Simulation summary

compound & symmetry & system & method & result \\
\hline
BaAgO$_2$ & P4/mmm, No. 123 & - & r²SCAN & lowest plasma energy E$_p$ over electric-field directions 0.41 eV; solar-weighted absorptance of a planar surface 55 % \\
YRu$_3$B$_2$ & P6/mmm, No. 191 & wavelength: 633, thickness: 10 & GGA-PBEsol & lowest plasma energy E$_p$ over electric-field directions 3.91 eV; mean imaginary relative permittivity ε″ due to interband transitions in the 800–2500 nm range 45.8 \\
BaHf$_2$Se$_4$ & P2/m, No. 10 & - & r2SCAN+rVV10 & lowest plasma energy E$_p$ over electric-field directions 1.49 eV; solar-weighted absorptance of a planar surface 62 %; negative of the ratio of the real to the imaginary part of the permittivity at 633 nm 0.00; reflectivity R(λ = 633 nm) 15 %; luminous transmittance in daylight (200 nm film) 3 %; absolute reflectance anisotropy between polarizations at 633 nm 19 points \\
LiCaCd & Pnma, No. 62 & wavelength: 350, thickness: 10 & GGA-PBEsol & lowest plasma energy E$_p$ over electric-field directions 3.62 eV; second-highest principal plasma energy divided by the highest 0.90; reflectivity R(λ = 350 nm) 28 %; negative of the ratio of the real to the imaginary part of the permittivity at 350 nm 0.14; lightness in CIE L*a*b* colour space 92; CIE a* -1 \\
Cu$_3$S$_2$ & Pn$\bar{3}$m, No. 224 & - & r²SCAN & lowest plasma energy E$_p$ over electric-field directions 3.89 eV; solar-weighted absorptance of a planar surface 58 %; luminous transmittance in daylight (200 nm film) 15 %; reflectivity R(λ = 633 nm) 7 %; negative of the ratio of the real to the imaginary part of the permittivity at 633 nm 0.00; absolute reflectance anisotropy between polarizations at 633 nm 0 points \\
perovskite SrVO$_3$ & - & - & r²SCAN & lowest plasma energy E$_p$ over electric-field directions 3.26 eV; solar-weighted absorptance of a planar surface 67 %; VLT of a 20 nm film 79 % \\
antiperovskite Sc$_3$SnC & - & - & r²SCAN & lowest plasma energy E$_p$ over electric-field directions 2.99 eV; solar-weighted absorptance of a planar surface 55 %; negative of the ratio of the real to the imaginary part of the permittivity at 633 nm 0.00; reflectivity R(λ = 633 nm) 47 %; absolute reflectance anisotropy between polarizations at 633 nm 0 points; second-highest principal plasma energy divided by the highest 1 \\
HfIr$_2$ & P6$_3$/mmc, No. 194 & wavelength: 450, thickness: 10 & GGA-PBE & lowest plasma energy E$_p$ over electric-field directions 2.76 eV; reflectivity R(λ = 450 nm) 62 %; negative of the ratio of the real to the imaginary part of the permittivity at 450 nm 0.32; lightness in CIE L*a*b* colour space 84; CIE a* -2; colour coordinate b* 3 \\